First-principles data

Cu3SiTe4 (I-42m) by r²SCAN+rVV10 → rigidity modulus 22.0 GPa, Young's modulus E 59.1 GPa, lateral contraction ratio ν 0.35, volumetric mass density 5.99 g/cc, bulk modulus −V(∂P/∂V) 63.7 GPa, elastic anisotropy index Aᵁ 0.89